{"formula": "ordered MgSiAs₀.₅P₁.₅", "sg": "No. 5", "case": "substitutional oxygen impurity at the phosphorus site (OP), 2b site (0, 0.72, 0.5)", "xc": "HSE", "ε(+/0) − Ev [eV]": 1.16, "Ec − ε(+/0) [eV]": 0.77, "ε(0/-) − Ev [eV]": 1.41, "Ec − ε(0/-) [eV]": 0.52}
{"formula": "KNaLaNbO₅", "sg": "No. 129", "case": "substitutional titanium impurity at the niobium site (TiNb)", "xc": "r2SCAN with HSE06 band edges", "remark": "further charges may be stable", "emission FWHM at 300 K for electron capture in charge state 0 [eV]": 0.75}
{"formula": "SiO₂(101̄0) (P3₂21) deposited on HfO₂(010) (Pbca)", "xc": "r2SCAN+rVV10", "shortest film–substrate distance [Å]": 1.64}
{"formula": "Zn₃InAlSe₆", "sg": "No. 146", "case": "+3% (0001) biaxial strain, out-of-plane dimension fixed", "xc": "HSE", "calculated Eg [eV]": 2.1}
{"formula": "SrCr(AsO₄)₂", "sg": "No. 12", "xc": "r2SCAN+U", "antiferromagnetic-to-paramagnetic transition temperature [K]": 2.5, "magnetic ordering temperature in the mean-field approximation [K]": 14, "Weiss temperature [K]": -11}
{"formula": "BaMg6Zn4", "sg": "P-6m2", "case": "Cu substituting for Zn (8-fold site), 1 in 12", "xc": "rVV10", "remark": "doubtful: it includes the strain energy of another functional's geometry", "substitution energy E_sub [eV]": 0.2}
{"formula": "C7H7Cl2CuNO", "sg": "P-1", "xc": "r2SCAN+rVV10", "convex hull distance ΔE_hull [meV/atom]": 213, "cohesive energy per atom [eV atom⁻¹]": 4.72, "D_calc [g/cm^3]": 2.05}
{"formula": "GaUI4", "sg": "C2/m", "xc": "r2SCAN+rVV10 shifted to the HSE06 gap", "long-wavelength index of refraction": 2.20, "optical dielectric constant": 4.84, "index of refraction n for 589 nm light": 2.22, "zero-frequency electronic birefringence Δn(0)": 0.133, "Δn at 589 nm": 0.203, "energy at which direct absorption first reaches 1 per micrometre [eV]": 1.80}
{"formula": "(001) ordered CdTe₀.₂₅Se₀.₅S₀.₂₅ surface", "sg": "No. 121", "case": "terminated by a half-occupied layer of Cd, with TeS beneath, from the bulk band edges", "xc": "HSE", "surface electron affinity (EA) [eV]": 4.2}
{"formula": "CaCo2Ga5", "sg": "Immm", "xc": "r²SCAN", "colour parameter L*": 76, "colour parameter a*": 2, "b* coordinate in CIELAB colour space": 7, "C* (CIELAB color)": 7}
{"formula": "ordered ZnSnAs₁.₅P₀.₅", "sg": "No. 7", "xc": "r2SCAN+rVV10", "cell volume per atom [Å³ per atom]": 24}
{"formula": "TaFeRh₂", "sg": "No. 123", "xc": "r²SCAN", "Re εr at 633 nm wavelength": 22, "imaginary part of the dielectric function at 633 nm": 37}
{"formula": "V₆RhNi", "sg": "No. 200", "xc": "GGA-PBEsol", "lowest zone-center optical phonon frequency (negative if imaginary) [cm⁻¹]": 147.8, "EPC constant λ": 0.474, "electron MFP at 300 K [nm]": 2.521}
{"formula": "ordered W₀.₂₅Mo₀.₇₅", "sg": "No. 71", "xc": "r²SCAN", "average interband ε₂ between 800 and 2500 nm": 20}
{"formula": "Li₂AcAlO₄", "sg": "No. 121", "xc": "r2SCAN shifted to the HSE06 gap", "energy at which direct absorption first reaches 1 per micrometre [eV]": 6.03, "calculated absorption threshold measured from the band-gap energy [eV]": 0.15, "energy at which direct absorption first reaches 10 per micrometre [eV]": 6.92, "589 nm absorption coefficient due to k-conserving transitions [per μm]": 0.00, "ideal solar cell efficiency for a 0.5 μm thick absorber with direct absorption only [%]": 0.0}
{"formula": "SrMnAsF", "sg": "No. 129", "xc": "r²SCAN", "rms displacement of Sr along c at 298 K [Å]": 0.095, "298 K rms displacement ⟨u_⊥c²⟩^(1/2) of strontium atoms [Å]": 0.090, "rms displacement of Mn along c at 298 K [Å]": 0.099, "298 K rms displacement ⟨u_⊥c²⟩^(1/2) of manganese atoms [Å]": 0.086, "rms displacement of As along c at 298 K [Å]": 0.090, "298 K rms displacement ⟨u_⊥c²⟩^(1/2) of arsenic atoms [Å]": 0.087}